## P63/mmc Os(10-11) on Pmc21 ScAlN2(110) [wurtzite (10-10)]
r²SCAN+rVV10 with HSE06 band edges results
remark: this method failed a lab check: a barrier's change between two metals on one substrate
ΦBn: 2.16 eV
ΦBp: 2.05 eV

## W on AlAs(001)
r²SCAN with HSE06 band edges results
remark: this method failed a lab check: a barrier's change between two contacts on one III–V crystal; this method failed a lab check: a barrier's change between two nitrides or other such compounds on Si or Ge
ΦBn: 1.08 eV
ΦBp: 0.91 eV

## a-Al0.6Zn0.4O1.3 on 4H-SiC
r²SCAN with hybrid band edges results
remark: a learned potential made the glass; this method failed a lab check: barrier for electrons
conduction band offset (Al0.6Zn0.4O1.3 relative to 4H-SiC): -0.079 eV

## P-6m2 MoC(10-10) on R-3m NaYS2(10-14)
r²SCAN+rVV10 with HSE06 band edges results
remark: this method failed a lab check: a barrier's change between two metals on one substrate
ΦBn: 0.97 eV
ΦBp: 2.22 eV